In2IrO6 (Pnnm) by r²SCAN => occupation n_5s per In atom 0.5, mean energy of the filled indium 5s states measured from the valence band edge -5.18 eV, occupation n_5p per In atom 0.6, mean energy of the filled indium 5p states measured from the valence band edge -3.75 eV, occupation n_5d per Ir atom 6.0, mean energy of the filled iridium 5d states measured from the valence band edge -4.82 eV
Na₃Ba(O₂)₄ (I4/mmm) by r²SCAN => absorptive part of the interband relative permittivity at 3 eV 0.00, absorptive part of the interband relative permittivity at 5 eV 3.1
YNiNpO₆ (P3̄1c) by r2SCAN+U shifted to the HSE06 gap => computed offset of the absorption onset above the band gap 0.05 eV, direct absorption onset at α = 10 μm⁻¹ 3.42 eV, direct contribution to the absorption coefficient at 589 nm 0.00 per μm, ideal PCE at 0.5 μm absorber thickness (direct transitions only) 6.6 %
CdIn (R3̄m), (112̄0) surface by r2SCAN+rVV10 => work function 3.99 eV
Sr₈PtSi₂O₁₄ (C2), (201̄) surface, O termination above SiO by r²SCAN => surface energy σ 1.02 J m-2
AgBiMgCl₆ (P3̄1c) by r2SCAN+rVV10 => computed minimum direct band gap with spin-orbit coupling 2.73 eV
CuGaAl (P4/nmm) by r²SCAN => computed bandgap 0.00 eV
BaPt (P6₃/mmc) by r²SCAN => Fermi-level density of states g(EF) in the presence of SOC 0.26 per eV per atom